{"formula": "monoclinic Ca3Al2P4", "sg": "C2/c", "case": "Mg_Al defect, under the most favorable growth conditions for the defect", "xc": "r2SCAN with HSE06 band edges", "formation energy (charge +1, Fermi level at VBM) [eV]": 1.66, "formation energy (charge 0, Fermi level at VBM) [eV]": 1.17, "formation energy (charge -1, Fermi level at VBM) [eV]": 1.19}
{"formula": "ScPtZn", "sg": "Cmcm", "xc": "DFT (r2SCAN)", "ε′(633 nm)": -3.9, "imaginary part of the dielectric function at 633 nm": 12}
{"formula": "Hg2RhV2S6", "sg": "C2/m", "xc": "r2SCAN+rVV10", "mean atomic volume [Å3/atom]": 21.7}
{"formula": "CuMgNiF6", "sg": "P42nm", "xc": "r2SCAN+U", "hydrostatic pressure coefficient of the energy gap [meV/GPa]": 2.8, "calculated band gap volume deformation potential [eV]": -0.33, "calculated logarithmic volume derivative of the minimum direct bandgap [eV]": -0.33, "log-log slope of magnetic moment versus volume": 0.03, "bulk modulus (K) [GPa]": 119}
{"formula": "K2BiGaI6", "sg": "R3", "xc": "r2SCAN+rVV10", "magnitude of the Ga quadrupole coupling constant [MHz]": 1.60, "highest ν_NQR(Ga) [MHz]": 0.799}
{"formula": "monoclinic TiPd6Zn5", "sg": "P2/m", "xc": "DFT (r2SCAN)", "modulus of rigidity [GPa]": 58.6, "Young's modulus E [GPa]": 157, "Poisson's ratio σ": 0.34, "crystallographic density D_x [g/cm³]": 9.89, "bulk modulus (K) [GPa]": 163, "universal elastic anisotropy index": 1.3}
{"formula": "cubic MgCd3Te4", "sg": "P-43m", "xc": "DFT (r2SCAN)", "hole effective mass m_h* harmonically averaged over directions [mₑ]": 0.276, "shear modulus (VRH average) [GPa]": 13.96, "modulus of elasticity (Hill average) [GPa]": 37.49, "elastic stiffness c11 [GPa]": 51.06, "elastic stiffness c12 [GPa]": 34.24, "elastic stiffness c44 [GPa]": 19.60}
{"formula": "In5AlAs2Sb4", "sg": "P3m1", "case": "-1% biaxial strain in the (0001) plane", "xc": "B3PW91", "calculated smallest direct gap [eV]": 0.429}